Crystal  Symmetry  Method  Remark  Result
YTiSi  Pnma, No. 62  r²SCAN  -  net magnetic moment 1.88 μB/formula unit
Li3Cr2Zn3  P4mm, No. 99  DFT-LDA  another spin order may be lower  magnetic moment 7.59 μB per formula unit
La8PdTa7O31F  P1, No. 1  r2SCANh  -  net moment 0.00 μB/formula unit
Zr5B4  Pmmm, No. 47  r²SCAN  -  magnetic moment 0.00 μB per formula unit
CsNaPdH2  Cmcm, No. 63  r²SCAN  -  net magnetic moment 0.00 μB/formula unit
Ba2AlB4O9Cl  P42nm, No. 102  r²SCAN  -  magnetic moment 0.00 μB/formula unit
Eu2Mg17  P63/mmc  r²SCAN  -  total spin moment 0.24 μB per formula unit
CsPtSn  P-43m, No. 215  r²SCAN  -  magnetic moment 0.00 μB per formula unit
Fr3C8  R-3m, No. 166  r2SCAN+rVV10  -  total spin moment 0.00 μB/formula unit
Sc2InSe4  Cmcm, No. 63  r²SCAN  -  magnetic moment per formula unit 0.00 μB
PdSnS  Pca21, No. 29  r²SCAN  -  magnetic moment per formula unit 0.00 μB
Zn3PI2Br  Pm, No. 6  HSEsol  -  total spin moment 0.00 μB per formula unit
A15 Mo3Ga  Pm-3n, No. 223  r²SCAN  -  total spin moment 0.00 μB per formula unit
SrTaO2N  P4/mbm, No. 127  GGA-PBE  -  net moment per formula unit 0.00 μB
Sc2Zr3Bi3  P63/mcm, No. 193  GGA-PBE  -  magnetic moment 0.00 μB/formula unit
YbAu  Cmcm, No. 63  r²SCAN  -  total magnetic moment 0.00 μB per formula unit
CeSF  P4/nmm, No. 129  r²SCAN  the magnetic order is undecided  total spin moment 1.00 μB per formula unit
RuWO4N  C2, No. 5  r2SCAN+rVV10  -  net magnetic moment 0.00 μB per formula unit
alpha-BiBr  -  r2SCAN+D4  -  total magnetic moment 0.00 μB per formula unit
Ca7PbMo8O32  I-4, No. 82  r²SCAN  -  magnetic moment 0.00 μB per formula unit
Sr3Ni2O5  Cmmm, No. 65  GGA-PBEsol  another spin order may be lower  magnetic moment per formula unit 0.73 μB
Li3MnH7  Cm, No. 8  r²SCAN  -  net moment per formula unit 0.00 μB
LiCr2O5  C2/c, No. 15  r2SCAN+U  -  total spin moment 3.00 μB/formula unit
Ni2TiTe2  Pnma, No. 62  r²SCAN  -  magnetic moment 0.00 μB/formula unit
CoPt2Cu3  Pmmm  r²SCAN  another spin order may be lower  net magnetic moment 2.58 μB/formula unit
Sc16Cu32Ga15Ge  Im-3m, No. 229  r²SCAN  -  magnetic moment per formula unit 0.00 μB
Ra2TiPoO6  Fm-3m  r2SCANh  -  net magnetic moment 0.00 μB per formula unit
TlTeOF5  Cm, No. 8  r2SCAN+rVV10  -  magnetic moment 0.00 μB/formula unit
Ca2ZrMnO6  Fm-3m, No. 225  r²SCAN  not the ground state  net magnetic moment 3.0 μB per formula unit
Li8VO6  R-3  WC  -  total magnetic moment 1.00 μB per formula unit
Mo2Ir6B  P-3m1  r²SCAN  -  net moment 0.00 μB/formula unit
K4Ba4Pt15  R3m, No. 160  r²SCAN  -  net moment m per formula unit 0.00 Bohr magnetons